compound; space group; system; method; remark; surface energy per unit area [J m-2]; expt.
TiMnO₄; Pmn2₁, no. 31; (011) face; r²SCAN+U; may be polar; 1.4; -
PbGd2ZrO7; Imma; (301) surface; DFT (r2SCAN); may be polar; 1.2; -
SnPb₄STe₄; Cm, no. 8; (010) face, 9.1 Å thick layer; DFT (r2SCAN); doubtful: it includes the strain energy of another functional's geometry; 0.2; -
cesium telluride; I-42d, no. 122; (100) face; r²SCAN+rVV10; -; 0.1; -
Fe2B2O5; P-1; (10-1) surface, ending in O over Fe, B and O; r²SCAN+U; -; 0.6; -
V₄Ba₂KSi₂N₁₁; P4bm, no. 100; (110) face; DFT (r2SCAN); -; 1.4; -
Rh12Pt2As7; R-3; (10-10) surface; DFT (r2SCAN); -; 1.6; -
orthorhombic NiGe; Pnma; (210) surface, no spin; DFT (r2SCAN); -; 1.4; -
TaNa₃Se₄; P-42₁c, no. 114; (110) face; r²SCAN+rVV10; -; 0.3; -
Al₂CuAgS₄; I-42m, no. 121; (103) face; r²SCAN+rVV10; may be polar; 0.8; -
Sn₂CaS₅; P-1, no. 2; (010) face, 12.8 Å thick layer; DFT (r2SCAN); -; 0.5; -
Ni7PdSi8; P-1; (1-10) surface, no spin; DFT (r2SCAN); -; 1.8; -
In₂ZnAg₂S₅; C222₁, no. 20; (011) face; DFT (r2SCAN); -; 0.4; -
BeSr₂O₃; C2/c, no. 15; (102) face; DFT (r2SCAN); -; 0.8; -
calcium metavanadate; C2/m, no. 12; (001) face; DFT (r2SCAN); -; 0.4; -
Bi₂Rh; P2₁/c, no. 14; (001) face, terminated by Bi over Bi and Rh; DFT (r2SCAN); -; 0.8; -
CdCu₂GeTe₃Se; Cm, no. 8; (001) face; DFT (r2SCAN); may be polar; 0.8; -
InCuAu; I4/mmm, no. 139; (001) face, 20.4 Å thick layer; DFT (r2SCAN); -; 0.8; -
RhRu₂; P-3m1, no. 164; (10-10) face, 9.3 Å thick layer; DFT (r2SCAN); -; 2.9; -
C₆H₅O₄N₃; P-1, no. 2; (10-1) face; r²SCAN+rVV10; -; 0.2; -
GaZnGeAs₃; P222₁, no. 17; (101) face; DFT (r2SCAN); -; 0.8; -
AuAgSn2; P21/m; (001) surface, 14.1 Å film; DFT (r2SCAN); -; 0.4; -
SnZnSbP; Cc, no. 9; (010) face; r²SCAN+rVV10; -; 0.8; -
TaRaO₃; Pm-3m, no. 221; (310) face; DFT (r2SCAN); -; 1.2; -
GaAs; P42/mnm; (100) surface, 13.8 Å film; DFT (r2SCAN); -; 0.5; GaAs (zinc-blende, F-43m): surface energy = 0.86 J/m² ((110) face)
Zn₃Pt; I4/mmm, no. 139; (101) face; DFT (r2SCAN); -; 1.4; -
Bi₃Te₂Se₂; C2/m, no. 12; (110) face, 12.5 Å thick layer; PET-OMAD-S (machine-learned potential); -; 0.3; -
Al₃IrNi₂Y₃; P-62m, no. 189; (11-21) face, spin polarisation off; DFT (r2SCAN); -; 1.4; -
sulfur trioxide trimer; R3m, no. 160; (41-50) face; DFT (r2SCAN); -; 0.0; -
SrMo₃O₁₄P₂; P2₁/m, no. 11; (100) face, terminated by Sr over O; r²SCAN+U; -; 0.5; -
MoWB; P4/mbm, no. 127; (101) face; DFT (r2SCAN); -; 3.4; -
BePd₂Li; Fm-3m, no. 225; (111) face; DFT (r2SCAN); -; 1.6; -